{"compound": "orthorhombic LiAl(CN₂)₂", "space_group": "Pbcn", "method": "hybrid DFT (HSE06)", "theoretical smallest direct gap [eV]": 4.85, "theoretical E_g^SOC [eV]": 4.83}
{"compound": "rhombohedral Pb₃ZnSe₂Te₂", "space_group": "R3̄m", "method": "M06-SX", "theoretical bandgap [eV]": 0.63}